Computed values

Compound; Space group; System; Method; Remark; Result
Ag(001) deposited on Zr-ended CaZrO₃(010); -; -; r2SCAN+rVV10 with HSE06 band edges; -; electron barrier 2.18 eV
Am₃O₄Br; Cmcm, No. 63; -; r2SCAN; -; volume 18.9 Å³ per atom
amorphous Zn41Ga32In27 oxide; -; -; r2SCAN+rVV10; a learned potential made the glass; "mean Born charge (Ga) 2.84 e; mean Born charge (In) 3.20 e; mean Born charge (O) -2.05 e; mean Born charge (Zn) 2.13 e"
Ba₈Bi₄O₁₇; P1, No. 1; -; HSE06 + SOC; -; undoped Seebeck coefficient (900 K) -116 μV/K
LaInTe₂; Amm2, No. 38; -; r2SCAN + SOC; The undoped crystal's own electrons and holes change the coefficient by 10 μV/K or more up to 10¹⁹ per cm³ at 600 K and up to 10²⁰ at 900 K, and the second set's often at heavier doping and lower temperature too. Those values, of which some even have their sign reversed, hang on the gap, and on giving electrons and holes the same relaxation time. r2SCAN usually makes a gap too narrow. HSE06 gives these bands a gap of 0.41 eV; "undoped Seebeck coefficient (a, 300 K) -361 μV/K; undoped Seebeck coefficient (a, 600 K) -197 μV/K; undoped Seebeck coefficient (a, 900 K) -129 μV/K; undoped Seebeck coefficient (b, 300 K) 86 μV/K; undoped Seebeck coefficient (b, 600 K) 88 μV/K; undoped Seebeck coefficient (b, 900 K) 77 μV/K"
TaNi₂Si₂; I4/mmm, No. 139; lattice fixed to that of HfNi₂Si₂; r2SCAN; -; lowest optical phonon at the zone centre (negative if imaginary) 86.30 cm⁻¹
Aea2 Si2CN4(100) on Pnna GeAsSe(001); -; -; r2SCAN+rVV10 with HSE06 band edges; -; "valence offset (film less substrate) -1.42 eV; conduction offset (film less substrate) 2.07 eV"
Ba2FeScO5; Cmc21; -; r2SCAN+U; -; "elastic constant (C44) 43.4 GPa; elastic constant (C55) 40.5 GPa; elastic constant (C66) 51.6 GPa"
BaRu2Ge2; I4/mmm; -; r2SCANh; -; net magnetic moment 0.00 μB per atom
hexagonal BN(0001) covered by tetragonal AgAlS₂(101); -; -; r2SCAN+rVV10; -; "work of separation 0.28 J/m²; shortest distance across 3.20 Å; interface dipole 0.37 eV"
Sc₄Bi₃Te; P6₃/mmc, No. 194; -; r2SCAN+rVV10; -; volume 26.4 Å³ per atom
YAl3O6; C2/c; holes; r2SCAN + SOC; -; "Seebeck coefficient at 600 K (doping 1e+18 per cm³) 741 μV/K; Seebeck coefficient at 600 K (doping 1e+19 per cm³) 543 μV/K; Seebeck coefficient at 600 K (doping 1e+20 per cm³) 345 μV/K; Seebeck coefficient at 600 K (doping 1e+21 per cm³) 152 μV/K"
Nb2AuC; R3m; -; PET-OMat-S (machine-learned potential); without LO-TO splitting; highest zone-center phonon frequency 644 cm⁻¹
Rb2CuVO4; P-4; -; r2SCAN; -; "density 3.86 g/cm³; energy above competing phases 54 meV/atom; cohesive energy 4.72 eV/atom"
KNbTe₂; R3̄m, No. 166; j: 0.1, double counting: fixed, bands: pbesol, kelvin: 600; PBEsol+DMFT at 600 K with J = 0.1 eV and a fixed double counting; -; magnetic ions' share of the states at the poorer edge of the gap by DMFT, taken as 0 if there is no gap or a wide band sets it 0.00 %
Sr2PAt; R-3m; -; r2SCAN+rVV10; -; distance to the next valence band 0.00 eV
H₃BO₃; P3₂, No. 145; -; r2SCAN+rVV10; -; "hole mass (in the ab plane) 16 m_e; hole mass (along c) 7.5 m_e"
CoGa; C2/m, No. 12; -; r2SCAN; -; "shear modulus 71.2 GPa; Young's modulus 185 GPa; Poisson ratio 0.30; density 8.94 g/cm³; hydrostatic bulk modulus 154 GPa; universal anisotropy index 1.4"
NdZnSn; P63/mmc; -; r2SCAN; -; formation energy -0.74 eV per atom
Ag₂ZnAlSe₄; I4̄, No. 82; -; r2SCAN+rVV10; -; "interband ε2 (0.5 eV) 16; interband ε2 (0.75 eV) 5.1; interband ε2 (1 eV) 4.8; interband ε2 (1.25 eV) 5.0; interband ε2 (1.5 eV) 1.5; interband ε2 (2 eV) 0.84"
MgCdTe₂; P3m1, No. 156; Te on the Cd site; r2SCAN+rVV10 with HSE06 band edges; -; "transition level above valence band (-1/-2) 1.58 eV; transition level below conduction band (-1/-2) 0.64 eV"
NiAs-type NbS; -; (101̄1) face, S-terminated, with Nb beneath and, on the other side, Nb-terminated, with S beneath; r2SCAN; -; "mean surface energy 1.13 J/m²; mean tensile surface stress averaged over directions 0.4 N/m"
AgCuO₂; Pmmm, No. 47; -; HSE06; -; "sizes of the largest moments within atomic spheres (Cu) 0.52 μB; sizes of the largest moments within atomic spheres (Ag) 0.27 μB; sizes of the largest moments within atomic spheres (O) 0.14 μB"
PdCu₂; C2/m, No. 12; -; r2SCAN; -; "elastic constant (C44) 66.8 GPa; elastic constant (C55) 43.9 GPa; elastic constant (C66) 80.2 GPa; elastic constant (C15) 36.3 GPa; elastic constant (C25) -11.6 GPa; elastic constant (C35) -26.6 GPa"
Fm-3m Pt(111) on Fm-3m GeTe(111); -; -; r2SCAN+rVV10; this method failed a lab check: work of separation; work of separation 1.96 J/m²
Fe₂Co₂NiIrAl₂; P4̄m2, No. 115; -; r2SCAN; -; "magnetisation 1.25 T; spin polarisation at Fermi level -20 %"
BaCaTe4; P4/nbm; -; r2SCAN; -; bulk modulus 35 GPa
CaTaNbRu₃; I4/mmm, No. 139; -; LDA; doubtful: it includes the strain energy of another functional's geometry; formation energy -0.19 eV per atom
FrRhF₄; C2/c, No. 15; -; r2SCAN; -; "electron mass (along b) 2.0 m_e; electron mass (along c) 2.0 m_e"
IrPTe; Pbca, No. 61; electron carriers; r2SCAN + SOC; The undoped crystal's own electrons and holes change the coefficient by 10 μV/K or more up to 10¹⁸ per cm³ at 900 K, and the second set's often at heavier doping and lower temperature too. Those values hang on the gap, and on giving electrons and holes the same relaxation time. r2SCAN usually makes a gap too narrow. HSE06 gives these bands a gap of 1.54 eV; "Seebeck coefficient at 300 K (doping 1e+18 per cm³) -486 μV/K; Seebeck coefficient at 300 K (doping 1e+19 per cm³) -291 μV/K; Seebeck coefficient at 300 K (doping 1e+20 per cm³) -119 μV/K; Seebeck coefficient at 300 K (doping 1e+21 per cm³) -39 μV/K"
monoclinic Ga₂O₃; -; S-on-O substitution paired with a Zn-on-Ga substitution; HSE06; "S_O–Zn_Ga(+5) can rearrange into a lower defect; S_O–Zn_Ga(+5) has rearranged away from the named sites; S_O–Zn_Ga(+5) may not be converged; the host may rearrange around S_O–Zn_Ga(+5)"; "metastable transition level above valence band (+5/+4) 2.41 eV; metastable transition level below conduction band (+5/+4) 1.77 eV"
Ag₂W₂O₇; P1̄, No. 2; -; r2SCAN shifted to the HSE06 gap; -; "onset of direct absorption at 1 per μm 3.13 eV; calculated onset above band gap 0.27 eV; onset of direct absorption at 10 per μm 3.65 eV; direct absorption at 589 nm 0.00 per μm; efficiency of an ideal solar cell 0.5 μm thick by direct absorption 3.2 %"